Within r2SCAN, against HSE06's band edges, Au on Zn's site in Zn8Se7S (F-43m) is found to have an acceptor transition level relative to the valence band maximum of 1.01 eV and a deepest defect transition level, from the nearer of the VBM and CBM of 1.01 eV.